Simulation summary

* RaBa2ScS4Cl [I4/mcm, tetragonal]: r²SCAN unit-cell volume 1045 Å³, number of atoms in the cell 36
* Zr3IrN [Cmcm, orthorhombic]: r2SCAN+rVV10 unit-cell volume 336.2 Å³, number of atoms in the cell 20
* BaCd2 [Fd-3m, cubic]: MS-PBEl unit-cell volume 740.2 Å³, number of formula units Z 8, volume per atom 30.84 Å³
* Mg2IrAl3 [P6_3/mmc, hexagonal]: r2SCAN+rVV10 unit-cell volume (12 atoms) 198.0 Å³
* GeSi6 [R3m, rhombohedral]: GGA-PBE unit-cell volume (hexagonal axes, Z = 6) 875.4 Å³
* CoPd2 [Immm, orthorhombic]: r²SCAN unit-cell volume 83.22 Å³, number of atoms in the cell 6, volume per atom 13.87 Å³
* ZnGeN2 (zinc germanium dinitride) [Pmc2_1, orthorhombic]: HSE unit-cell volume 90.72 Å³, number of formula units Z 2, volume per atom 11.34 Å³
* NiRhPt2 [P4/mmm, tetragonal]: r²SCAN unit-cell volume (4 atoms) 55.64 Å³
* YNi3Zn2 [P6/mmm, hexagonal]: r²SCAN unit-cell volume (Z = 1) 86.21 Å³
* Ni6Rh3Sb7Te5 [P31m, trigonal]: r²SCAN unit-cell volume 442.7 Å³, number of formula units Z 1
* Zr2NbB6 [P6/mmm, hexagonal]: r²SCAN unit-cell volume 89.19 Å³, number of formula units Z 1, volume per atom 9.910 Å³
* Ba2NiFeO6 [P4/mmm, tetragonal]: r²SCAN unit-cell volume 120.7 Å³, number of atoms in the cell 10